Compound; Symmetry; Functional; Result
Sc2SrTe4; #62; r²SCAN+rVV10; unit-cell volume (Z = 4) 858.2 Å³
Ti2Ge; P-62m; r2SCAN; "unit-cell volume 146.2 Å³; number of formula units Z 3"
FeMoV2; #123; r2SCAN; "unit-cell volume 53.96 Å³; number of formula units Z 1; volume per atom 13.49 Å³"
ZrLi2GeTe4; #10; r²SCAN+rVV10; "unit-cell volume 207.3 Å³; number of atoms in the cell 8"
δ-Ni2Si; -; vdW-DF3-opt2; "unit-cell volume 130.6 Å³; number of atoms in the cell 12"
InTi2; #194; r2SCAN; unit-cell volume (Z = 2) 110.6 Å³
Nb3TaN4; #44; PBEsol; "unit-cell volume 167.0 Å³; number of formula units Z 2"
FeBi2RuO6; #146; PBEsol; unit-cell volume (hexagonal axes, Z = 3) 363.3 Å³
AlGa2As3; #156; LDA; unit-cell volume (12 atoms) 266.8 Å³
CdBeO2; #122; PET-OMat-S (machine-learned potential); "unit-cell volume 172.6 Å³; number of atoms in the cell 16; volume per atom 10.79 Å³"
HMnOBr; #36; PBEsol; "unit-cell volume (16 atoms) 225.2 Å³; volume per atom 14.08 Å³"
Zn5Cd3S6Se2; #156; HSE06; "unit-cell volume 364.5 Å³; number of formula units Z 1"
In2NiAg; F-43m; PBEsol; unit-cell volume (16 atoms) 280.2 Å³
NbCrTe4; #65; MACE-MPA-0 (machine-learned potential); unit-cell volume (12 atoms) 334.3 Å³
NbLuO4; #13; PBEsol; unit-cell volume (12 atoms) 139.6 Å³
Sc2B3C; Pmm2; r2SCAN; "unit-cell volume 56.70 Å³; number of atoms in the cell 6"
Sn3ZrO8; #121; PBE; unit-cell volume (Z = 2) 284.6 Å³
BiBa2Sb2; #71; HSE06; "unit-cell volume 368.5 Å³; number of atoms in the cell 10"
ZrPbBa2O6; #225; r2SCAN; unit-cell volume (40 atoms) 611.2 Å³
TiNbAl; P63/mmc; HISS; "unit-cell volume 98.56 Å³; number of formula units Z 2"
MgRb4P2; #166; r²SCAN+SOC; "unit-cell volume (hexagonal axes, 21 atoms) 864.9 Å³; volume per atom 41.19 Å³"
Cs2CuNbSe4; Fddd; r²SCAN+rVV10; "unit-cell volume 2108 Å³; number of formula units Z 8; volume per atom 32.93 Å³"
NbGa2Al; I-4m2; PBEsol; "unit-cell volume 123.8 Å³; number of formula units Z 2"
TlLaW2O8; C2/c; r²SCAN+rVV10; "unit-cell volume 680.6 Å³; number of atoms in the cell 48"
Ni3PdFe2Re4; #99; PBEsol; unit-cell volume (10 atoms) 125.8 Å³
TiNi2Si; #194; r2SCAN; unit-cell volume (Z = 2) 98.80 Å³
Al2Co15Y2; #166; r2SCAN; "unit-cell volume (hexagonal axes) 733.0 Å³; number of atoms in the cell 57"
Al6WTaTi4; #12; AM05; "unit-cell volume 375.0 Å³; number of formula units Z 2; volume per atom 15.62 Å³"
InZn5Sr2; #63; r2SCAN; unit-cell volume (32 atoms) 723.5 Å³
Y2ZrO5; Cmc21; r2SCAN; unit-cell volume (32 atoms) 500.5 Å³
In4Pt2YCa; #38; r2SCAN; "unit-cell volume 357.1 Å³; number of atoms in the cell 16"
Cu3Mg2Si; #166; r²SCAN+D3(BJ)-ATM; "unit-cell volume (hexagonal axes) 247.9 Å³; number of atoms in the cell 18"